{"formula": "trigonal Cd2CaP2", "sg": "#164", "xc": "HSE06 hybrid DFT", "net magnetic moment [μB/formula unit]": 0.00}
{"formula": "orthorhombic Cu3SnO4", "sg": "#25", "xc": "r2SCAN meta-GGA", "remark": "another spin order may be lower", "net moment [μB/formula unit]": 0.83}
{"formula": "trigonal In3Sc9O2", "sg": "#164", "xc": "r2SCAN meta-GGA", "total spin moment [μB/formula unit]": 3.75}
{"formula": "orthorhombic NiMgSiO4", "sg": "#62", "xc": "PBE+U", "total magnetic moment [μB/formula unit]": 0.00}
{"formula": "FeN", "sg": "Fm-3m", "xc": "r2SCAN meta-GGA", "total spin moment [μB/formula unit]": 0.00}
{"formula": "rhombohedral CoIr3", "sg": "#166", "xc": "HSE06 hybrid DFT", "magnetic moment [μB/formula unit]": 2.03}
{"formula": "tetragonal Co8Ir2AlTi", "sg": "#115", "xc": "DFT-LDA", "remark": "another spin order may be lower", "magnetic moment per formula unit [μB]": 12.80}
{"formula": "ZnBeSi2N4", "sg": "Pc", "xc": "r2SCAN meta-GGA", "total magnetic moment [μB per formula unit]": 0.00}
{"formula": "orthorhombic Mo3N2S6", "sg": "#38", "xc": "r2SCAN+D4", "magnetic moment [μB per formula unit]": 0.00}
{"formula": "double perovskite WNiCa2O6", "xc": "r2SCAN+U", "magnetic moment [μB/formula unit]": 0.00}
{"formula": "cubic Sc7Se8", "sg": "#225", "xc": "r2SCAN meta-GGA", "net magnetic moment [μB/formula unit]": 0.00}
{"formula": "monoclinic Co4GeSi3", "sg": "#6", "xc": "DFT (PBEsol)", "remark": "another spin order may be lower", "magnetic moment per formula unit [μB]": 0.55}
{"formula": "hexagonal V2SrH6", "sg": "#191", "xc": "r2SCAN meta-GGA", "net magnetic moment per formula unit [μB]": 0.00}
{"formula": "monoclinic ZrHfSe2S2", "sg": "#10", "xc": "r2SCAN+rVV10", "total spin moment [μB per formula unit]": 0.00}
{"formula": "monoclinic NiCuYS4", "sg": "#10", "xc": "r2SCAN+rVV10", "total spin moment per formula unit [μB]": 0.00}
{"formula": "Mg4VPt5", "sg": "P4/mmm", "xc": "r2SCAN meta-GGA", "magnetic moment [μB per formula unit]": 0.00}
{"formula": "rhombohedral ScLiS2", "sg": "#166", "xc": "r2SCANh", "total spin moment [μB/formula unit]": 0.00}
{"formula": "orthorhombic RuCs2F2IBr3", "sg": "#42", "xc": "optB88-vdW", "remark": "another spin order may be lower", "net moment [μB per formula unit]": 2.00}
{"formula": "rhombohedral HgNi3RbS2", "sg": "#166", "xc": "DFT (PBEsol)", "total spin moment per formula unit [μB]": 0.00}
{"formula": "zabuyelite (Li2CO3)", "sg": "C2/c", "xc": "PBE0", "net magnetic moment per formula unit [μB]": 0.00}
{"formula": "monoclinic Sc2CeI6", "sg": "#12", "xc": "r2SCAN+rVV10", "total magnetic moment [μB/formula unit]": 0.00}
{"formula": "hexagonal Ca3AsP2", "sg": "#189", "xc": "HSE06 hybrid DFT", "magnetic moment [μB per formula unit]": 0.00}
{"formula": "tetragonal RhMnO4", "sg": "#113", "xc": "r2SCAN+U", "magnetic moment [μB per formula unit]": 0.00}
{"formula": "Y2TaRuSi2", "sg": "P-4m2", "xc": "r2SCAN meta-GGA", "net magnetic moment [μB per formula unit]": 0.00}